DFT results

| crystal | symmetry | case | observed | method | remark | result |
|---|---|---|---|---|---|---|
| MgNi₄P₂ | R3̄m, rhombohedral | (112̄0) surface, 7.5 Å thick film | - | PBEsol | - | work function 4.43 eV |
| Sr₇ZrN₆ | Pbcn, orthorhombic | - | - | r2SCAN | - | electron effective mass 0.42 electron masses |
| ScAuTe₂ | R3̄m, rhombohedral | - | - | OFR2 | doubtful: the gap is so narrow that the bands may be inverted | hole mass (harmonic mean over directions) 0.248 m_e |
| Pb5Si2C | Cmm2 | - | - | r2SCAN | - | lowest optical phonon at the zone centre (negative if imaginary) 15.56 cm⁻¹ |
| Ba₂CuZn | Amm2, orthorhombic | - | - | r2SCAN | - | reflectance (450 nm) 47 %; reflectance (550 nm) 60 %; reflectance (633 nm) 67 %; reflectance (650 nm) 68 % |
| Ni₅GeTe₂ | I4/mmm, tetragonal | - | - | r2SCAN+rVV10 | - | elastic constant (C11) 147 GPa; elastic constant (C12) 16.8 GPa; elastic constant (C13) 31.7 GPa; elastic constant (C33) 59.3 GPa; elastic constant (C44) 36.0 GPa; elastic constant (C66) 42.7 GPa |
| NiSnTeO₆ | P3̄1c, trigonal | T = 300 K | - | r2SCAN+U | - | lattice thermal conductivity (a) 24 W/(m K); lattice thermal conductivity (b) 24 W/(m K); lattice thermal conductivity (c) 25 W/(m K) |
| KGdCoO3 | Cmcm | - | - | HSE06 | - | computed least direct gap 2.40 eV |
| ZnGeAsP | R3m | - | - | r2SCAN | - | shear modulus 42.4 GPa; Young's modulus 106 GPa; Poisson ratio 0.25; density 4.73 g/cm³; hydrostatic bulk modulus 69.2 GPa; universal anisotropy index 0.48 |
| ordered Mg₀.₇₅Hg₀.₂₅S | P4̄3m, cubic | - | - | PET-OMAD-S (machine-learned potential) | - | longitudinal speed of sound in a polycrystal 4.681 km/s; transverse speed of sound in a polycrystal 2.141 km/s; elastic Debye temperature 252.1 K |
| LiTiVO₄ | P4₃22, tetragonal | - | - | r2SCAN+U | - | bulk modulus 130 GPa |
| Ba6Tc5O18 | R-3m | double counting: following, bands: r2scan, kelvin: 600 | - | r2SCAN+DMFT at 600 K | - | magnetic ions' share of the states at the poorer edge of the gap by DMFT, taken as 0 if there is no gap or a wide band sets it 0.00 % |
| MnTeO₃ | Pnma, orthorhombic | - | - | r2SCAN+U | - | highest phonon frequency 726 cm-1; highest longitudinal phonon frequency at gamma 726 cm-1; mean phonon frequency 305 cm-1; Debye temperature of the mean phonon frequency 585 K; widest phonon gap 143 cm-1; zero point energy 56.7 meV/atom |
| TiW₃(PO₄)₆ | P1, triclinic | - | - | r2SCAN+U shifted to the HSE06 gap | - | refractive index at 589 nm (at 65° from a) 1.86; refractive index at 589 nm (at 26° from a) 1.92; refractive index at 589 nm (at 16° from c) 2.00 |
| Nb₃SBr₇ | P3m1, trigonal | - | - | r2SCAN+rVV10 | - | quadrupole coupling size (S) 3.53 MHz; highest NQR line (S) 1.76 MHz |
| Mn₃Pd₃Au₂ | Cmmm, orthorhombic | - | - | r2SCAN | - | sizes of spin moments (with spin-orbit coupling, Mn) 4.20 μB; net spin moment (with spin-orbit coupling) 5.00 μB per formula unit |
| Sr₂PdPtO₆ | R3̄, rhombohedral | - | - | r2SCAN | - | formation energy -1.62 eV per atom |
| Ti₂Cr₂C₃ | C2/m, monoclinic | - | - | r2SCAN | - | states at the Fermi level per eV per atom of its element (Ti 3d) 0.42; states at the Fermi level per eV per atom of its element (Cr 3d) 0.88; states at the Fermi level per eV per atom of its element (C 2p) 0.11 |
| BaCaMg₂Pd | P4/mmm, tetragonal | - | - | r2SCAN | - | interband ε2 (0.5 eV) 35; interband ε2 (0.75 eV) 24; interband ε2 (1 eV) 18; interband ε2 (1.25 eV) 13; interband ε2 (1.5 eV) 12; interband ε2 (2 eV) 12 |
| CuNi₉O₁₀ | P1̄, triclinic | - | - | r2SCAN+U and HSE06 | - | electronic permittivity 5.23; ionic permittivity 7.07; refractive index 2.29; birefringence 0.066; reflectance below the gap 0.153; electronic polarisability 25.6 Å³ per formula unit |
| CaLaIrGe2 | C2/m | - | - | r2SCAN | - | volume 23.5 Å³ per atom |
| zinc-blende GaN | F4̄3m, cubic | ε_[110] = +1.6%, uniaxial | unstrained GaN (cubic, F-43m): band gap 3.3 eV | r2SCAN | - | computed smallest direct gap 2.011 eV |
| La₃InTe₂ | Immm, orthorhombic | - | - | r2SCAN+rVV10 | - | states at Fermi level with spin-orbit coupling 0.30 per eV per atom |
| Y₆Pd₅Sn | Cmmm, orthorhombic | - | - | r2SCAN | - | colour CIELAB (L*) 71; colour CIELAB (a*) 1; colour CIELAB (b*) 15; colour CIELAB (C*) 15 |
| Sc2Pt4ZnSi3 | P-4m2 | - | - | r2SCAN | - | electrons per atom (filled shells, Si 3p) 3.1; band centre from the Fermi level (filled shells, Si 3p) -4.43 eV |
| Y2MgSe4 | Pnma | - | - | HSE06 | - | computed least direct gap 2.92 eV; computed band gap with spin-orbit coupling 2.80 eV; computed least direct gap with spin-orbit coupling 2.80 eV |
| Ti₃₆In₁₈N₁₇Se | P3̄m1, trigonal | NSP calculation | - | r2SCAN | - | computed band gap 0.00 eV |
| K₃SbSe₃ | P2₁3, cubic | T = 300 K | - | r2SCAN+rVV10 | - | frequency below which heat is carried in 100 nm grains (50%) 25 cm-1; frequency below which heat is carried in 100 nm grains (90%) 65 cm-1 |
| fluorite-type PtIn₂ | - | under +3% shear between [110] and [001] | - | HSEsol | - | lowest optical phonon at the zone centre (negative if imaginary) 138.6 cm⁻¹ |
| Nb₃Co₂Si | Fd3̄m, cubic | - | - | r2SCAN | - | shear modulus 61.3 GPa; Young's modulus 167 GPa; Poisson ratio 0.36; density 8.16 g/cm³; hydrostatic bulk modulus 203 GPa; universal anisotropy index 0.11 |
| P63/mmc Zr2N2S(0001) on P42/nmc ZrO2(101) | - | - | - | r2SCAN+rVV10 | - | work of separation 2.86 J/m²; shortest distance across 2.06 Å; interface dipole -0.42 eV |
| Hf₅Os₄Co | P4/mmm, tetragonal | +3% (001) biaxial strain, out-of-plane dimension fixed | - | HSEsol | - | computed band gap 0.00 eV |